* CsTmCoS₃ (space group Cmcm): r2SCAN+rVV10 largest spin moment within a sphere without 4f moments 2.24 μB
* Tb3OsO7 (space group Cmcm): r2SCAN meta-GGA largest spin moment within a sphere without 4f moments 1.29 μB, best other order less best altermagnet -3.0 meV per magnetic atom